Calculated properties

With HSE06 hybrid DFT, we obtain for Sr2HfSiO6 in Fm-3m a calculated least direct gap of 5.99 eV.
Calculations on NaGaH3 in P21/c, No. 14 with HSE06 hybrid DFT yield a calculated least direct gap of 4.27 eV.